First-principles data

| Formula | Space group | Case | Functional | Result |
|---|---|---|---|---|
| BiInCsH | P3m1 | -2% biaxial strain parallel to (0001) | DFT-r2SCAN | median energy of the optical transitions 2.835 eV; energy relative to the unstrained cell 5.122 meV/atom; mean in-plane stress, positive in tension -1.178 GPa |
| Zr<sub>4</sub>Hf<sub>4</sub>ThCsN<sub>10</sub> | P-3m1 | - | DFT-r2SCAN | volume 13.4 Å³/atom |
| ZnSbI | Cmcm | sheet, 1 layer | HSE06+D3 | cleavage energy 0.14 J/m2 |
| Cu<sub>4</sub>Ni<sub>2</sub>Y | - | (101) film, ~8 Å thick, indexed on the ordered crystal's axes, outermost Cu replaced by Pd | DFT-PBEsol | work function 4.88 eV |